Calculated properties

Q: What does r2SCAN give for cubic NaTl₂BiF₆ in #225?
A: The net magnetic moment is 0.00 μB per formula unit.

Task: estimate the r2SCAN result for orthorhombic BaSrGe₂ in #59.
Answer: net magnetic moment 0.00 μB per formula unit

Q: What does r2SCAN give for orthorhombic BaCu in #62?
A: The net magnetic moment is 0.00 μB per formula unit.

Q: What does r²SCAN+rVV10 give for Ca5Sb2Te3Cl10 in P-3m1?
A: The net magnetic moment is 0.00 μB per formula unit.

Task: estimate the SCAN+rVV10 result for trigonal W₂VS₅Te in #156 (remark: another spin order may be lower).
Answer: net magnetic moment 0.91 μB per formula unit

Q: What does r2SCAN give for cubic Hf₆PdSb in #200?
A: The net magnetic moment is 0.00 μB per formula unit.

Q: What does r²SCAN+rVV10 give for monoclinic TlHg₂SbTe₄ in #5?
A: The net magnetic moment is 0.00 μB per formula unit.

Task: estimate the r²SCAN+rVV10 result for trigonal Be₂CrO₄H in #164.
Answer: net magnetic moment 0.00 μB per formula unit

Q: What does mBEEF give for rhombohedral MgGdPd₄In₂ in #166 (remark: another spin order may be lower)?
A: The net magnetic moment is 7.17 μB per formula unit.

Q: What does PBE+rVV10L give for VCr3N4 in Pmmm (remark: not the ground state; doubtful)?
A: The net magnetic moment is 6.76 μB per formula unit.

Q: What does r2SCAN give for hexagonal ScMoN₂ in #186?
A: The net magnetic moment is 0.00 μB per formula unit.

Q: What does r²SCAN+rVV10 give for monoclinic In₂Se₅ in #15?
A: The net magnetic moment is 0.00 μB per formula unit.

Task: estimate the r2SCAN result for rhombohedral Bi₂Cl₉ in #148.
Answer: net magnetic moment 0.00 μB per formula unit

Task: estimate the r²SCAN+U result for monoclinic CrNbO₄ in #13.
Answer: net magnetic moment 0.00 μB per formula unit

Task: estimate the PBE result for monoclinic V₅W₅Si₆ in #8.
Answer: net magnetic moment 0.00 μB per formula unit

Q: What does r2SCAN give for orthorhombic Ba₂Pd₄Ag₃In₃ in #25?
A: The net magnetic moment is 0.00 μB per formula unit.

Q: What does rev-vdW-DF2 give for ZnCl2 in I-42d?
A: The net magnetic moment is 0.00 μB per formula unit.

Q: What does r2SCAN give for PrNiZnAl3 in P-6m2 (remark: 4f moments left out)?
A: The net magnetic moment is 0.00 μB per formula unit.

Task: estimate the r2SCAN result for orthorhombic KBePO₄ in #33.
Answer: net magnetic moment 0.00 μB per formula unit

Q: What does LDA give for cubic AuGd in #221 (remark: other calculations of this phase find no net moment)?
A: The net magnetic moment is 7.04 μB per formula unit.

Q: What does r²SCAN+U give for SrGdCoO4 in I4mm?
A: The net magnetic moment is 0.00 μB per formula unit.

Task: estimate the PBE result for triclinic Si₃B₃O₉(BO₃) in #1.
Answer: net magnetic moment 0.00 μB per formula unit

Task: estimate the r2SCAN result for In4WO5 in I-4.
Answer: net magnetic moment 0.00 μB per formula unit

Task: estimate the r²SCAN+D4 result for monoclinic NSOF₅ in #6.
Answer: net magnetic moment 0.00 μB per formula unit

Task: estimate the r2SCAN result for monoclinic BaTi₃₀Mo₆N₃₉ in #8.
Answer: net magnetic moment 0.00 μB per formula unit

Q: What does r2SCAN give for monoclinic K₂(NO₂)(NO₃) in #11?
A: The net magnetic moment is 0.00 μB per formula unit.

Task: estimate the HISS result for monoclinic HoH₂O₂Cl in #11 (remark: other calculations of this phase find no net moment).
Answer: net magnetic moment 4.00 μB per formula unit

Q: What does r2SCAN give for orthorhombic RbCuCrS₃ in #63?
A: The net magnetic moment is 2.13 μB per formula unit.

Task: estimate the PBEsol result for cubic Fe₂CoGa in #216.
Answer: net magnetic moment 5.00 μB per formula unit

Q: What does r2SCAN give for LuBi3O6 in R-3?
A: The net magnetic moment is 0.00 μB per formula unit.

Task: estimate the revPBE+D3 result for Heusler Ni2TiGa in Fm-3m.
Answer: net magnetic moment 0.00 μB per formula unit

Task: estimate the rVV10+U result for rhombohedral LiFeF₆ in #148 (remark: other calculations of this phase find no net moment).
Answer: net magnetic moment 3.00 μB per formula unit